Zn3CdS2Se2 (space group Cm, #8) by rev-vdW-DF2 → conventional cell volume 371.6 Å³, number of formula units Z 2
In16O19F5 (space group P1, #1) by r2SCAN+rVV10 → conventional cell volume 550.8 Å³, number of atoms in the cell 40
rocksalt potassium bromide by DFT-PBE → unit cell volume 301.9 Å³, number of formula units Z 4
YZr2Rh3 (space group P4/mmm, #123) by DFT-HSE06 → unit cell volume (Z = 1) 111.3 Å³
BiGaSeTe2 (space group R3m, #160) by PET-OMat-S+D3(BJ) (machine-learned potential) → unit cell volume (hexagonal axes, Z = 3) 419.8 Å³
SrLaMnSbO6 (space group Pc, #7) by r2SCAN+U → conventional cell volume 265.4 Å³, number of atoms in the cell 20
La10Sn4O3 (space group I4/mmm, #139) by r2SCAN+rVV10 → volume of the unit cell 921.4 Å³, number of formula units Z 2
LiHfPtAl (space group F-43m, #216) by DFT-r2SCAN → unit cell volume 248.8 Å³, number of formula units Z 4
C2H4N4 (space group Cc) by PET-MAD-S 1.6+D3(BJ) (machine-learned potential) → unit-cell volume 384.3 Å³, number of atoms in the cell 40
In2Al2S2TeSe (space group Pm, #6) by DFT (LDA) → volume of the conventional unit cell 184.2 Å³, number of formula units Z 1, volume per atom 23.02 Å³
LiTl(CO3)2 (space group R-3, #148) by DFT-r2SCAN → unit-cell volume (hexagonal axes) 310.8 Å³, number of formula units Z 3
AuCu2Sn3 (space group C2/m) by DFT (LDA) → cell volume V (24 atoms) 464.1 Å³, volume per atom 19.34 Å³